Computed values

The (0001) surface of Sc6MoO12 (R-3) was studied in r2SCAN+rVV10, where its specific surface energy equals 1.02 J/m².

The (111) facet of Ca<sub>5</sub>AgO<sub>6</sub> (C2/m, no. 12) (top layer Ca<sub>2</sub>O<sub>2</sub>, then CaAgO<sub>2</sub>) was studied in r2SCAN, where its specific surface energy equals 1.15 J/m².

Within r2SCAN, the (311) facet of MgAuZn<sub>2</sub> (F-43m, no. 216) is found to have a specific surface energy of 0.81 J/m².

The (102) facet of La<sub>3</sub>C<sub>3</sub>Cl<sub>2</sub> (P2<sub>1</sub>/c, no. 14) (top layer La, then LaC<sub>2</sub>Cl) was studied in r2SCAN, where its specific surface energy equals 0.64 J/m².

The (110) facet of AgBSe<sub>2</sub> (I-42d, no. 122) (6.0-Å-thick slab) was studied in HSE06, where its specific surface energy equals 0.17 J/m².

Within PBEsol, the (110) facet of HfTiMoPd (P4mm, no. 99) (6.8-Å-thick slab) is found to have a specific surface energy of 2.26 J/m².

The (100) facet of Ag<sub>2</sub>Te<sub>2</sub>Se (C2/m, no. 12) (6.9-Å-thick slab) was studied in PBEsol, where its specific surface energy equals 0.52 J/m².

The (01-18) surface of MgTe (R-3m) was studied in r2SCAN, where its specific surface energy equals 0.38 J/m².